First-principles data

Task: estimate the PET-MAD-S 1.6 (machine-learned potential) result for Ti2Al3 intermetallic [P4/m].
Answer: cell volume per atom 15.9 Å3/atom

Q: What does DFT-r2SCAN give for MgNi2Zn3 intermetallic [P6/mmm]?
A: The ΔHf is -0.21 eV atom⁻¹.

Task: estimate the DFT-r2SCAN result for MgZrAu4 intermetallic [C2/m].
Answer: magnitude of the Zr quadrupole coupling constant 13.9 MHz and highest NQR transition frequency for Zr 3.92 MHz

Task: estimate the DFT-PBEsol result for AuZn5 intermetallic [F-43m].
Answer: reflectance at 589 nm 77.42 %, 589 nm refractive index 3.105 and imaginary part of the refractive index at 193 nm 1.939

Task: estimate the r2SCAN+U+rVV10 with the gap of HSE06, with independent particles result for α-VTeO4.
Answer: Im(ñ) of the film at 365 nm 0.01 and optical constant n of the film at a wavelength of 365 nm 2.37

Q: What does DFT-r2SCAN give for Ba3SrBiO6 (barium strontium bismuth oxide) [R-3]?
A: The elastic constant C15 is -1.5 GPa.

Task: estimate the r2SCAN+rVV10 result for a neutral In vacancy in Ba2BiInS5 [Cmc21] (In-rich).
Answer: unrelaxed defect formation energy 5.90 eV and change in net magnetic moment 1 Bohr magnetons

Task: estimate the DFT-r2SCAN result for Ta2MoN5 (tantalum molybdenum nitride) [P2_1/c] (no spin).
Answer: density ρ 8.68 g/cm3, atomization energy per atom 6.61 eV atom⁻¹ and DOS at EF 0.039 per eV per atom

Task: estimate the r2SCAN+SOC result for mobile electrons in Li2SeO4·H2O [P2_1].
Answer: thermoelectric power at 900 K and a carrier density of 1e+18 cm⁻³ -593 μV K⁻¹, thermoelectric power at 900 K and a carrier density of 1e+19 cm⁻³ -396 μV K⁻¹, thermoelectric power at 900 K and a carrier density of 1e+20 cm⁻³ -206 μV K⁻¹ and thermoelectric power at 900 K and a carrier density of 1e+21 cm⁻³ -59 μV K⁻¹

Task: estimate the DFT-r2SCAN result for Sc6SbAs2S3 [C2/m].
Answer: calculated Eg (with SOC) 0.00 eV

Task: estimate the r2SCAN+rVV10 result for amorphous GePTeSe (atomic ratio Ge:P:Te:Se = 42:8:19:31) (remark: a learned potential made the glass).
Answer: isochoric specific heat capacity from harmonic phonons at 500 K 0.299 J/g·K and isochoric specific heat capacity from harmonic phonons at 600 K 0.301 J/g·K

Q: What does DFT-r2SCAN give for Hf4Zn3Ga intermetallic [Pmm2]?
A: The Fermi-level DOS projected onto Hf 5d orbitals (per eV per Hf atom) is 1.08, the Fermi-level DOS projected onto Zn 3d orbitals (per eV per Zn atom) is 0.027, the Fermi-level DOS projected onto Ga 4s orbitals (per eV per Ga atom) is 0.023 and the Fermi-level DOS projected onto Ga 4p orbitals (per eV per Ga atom) is 0.22.